Compound & Space group & System & Method & Result \\
\hline
ZrIrCuAl & F-43m & - & HSE12s & lowest optical phonon at the zone centre (negative if imaginary) 89.48 cm⁻¹ \\
TaPt & Cmcm & +3% biaxial strain in the (010) plane, other dimensions held & hybrid DFT (HSE06) & lowest optical phonon at the zone centre (negative if imaginary) 79.22 cm⁻¹ \\
ordered HgS₀.₂₅Se₀.₅Te₀.₂₅ & R3m & - & PET-OMat-S (machine-learned potential) & lowest optical phonon at the zone centre (negative if imaginary) 18.85 cm⁻¹ \\
La₂PdTe & R-3m & - & hybrid DFT (HSE06) & lowest optical phonon at the zone centre (negative if imaginary) 61.06 cm⁻¹ \\
Hg3SeTe2 & I-4m2 & -2.25% uniaxial strain along [100] & DFT (r2SCAN) & lowest optical phonon at the zone centre (negative if imaginary) 13.23 cm⁻¹ \\
Rb₄HCl₃ & Cmmm & at 4 GPa & DFT (PBEsol) & lowest optical phonon at the zone centre (negative if imaginary) 26.18 cm⁻¹; mean electronic relative permittivity 2.697; long-wavelength refractive index (mean over directions) 1.642 \\
IrPd₇ & Fm-3m & - & GFN1-xTB (tight binding) & lowest optical phonon at the zone centre (negative if imaginary) 83.64 cm⁻¹ \\
Li₅YO₄ & C2/m & - & DFT (r2SCAN) & lowest optical phonon at the zone centre (negative if imaginary) -101.3 cm⁻¹; mean electronic relative permittivity 3.210; long-wavelength refractive index (mean over directions) 1.792 \\
CuSnAs & P63mc & - & DFT (r2SCAN) & lowest optical phonon at the zone centre (negative if imaginary) 18.46 cm⁻¹ \\
WMo₂ & P-1 & +1.5% biaxial strain in the (010) plane & DFT (r2SCAN) & lowest optical phonon at the zone centre (negative if imaginary) 119.8 cm⁻¹ \\
ZrCuSn & P-6m2 & - & DFT (PBEsol) & lowest optical phonon at the zone centre (negative if imaginary) 81.54 cm⁻¹ \\
SrNi₂Al & R-3m & - & DFT-LDA & lowest optical phonon at the zone centre (negative if imaginary) 83.87 cm⁻¹ \\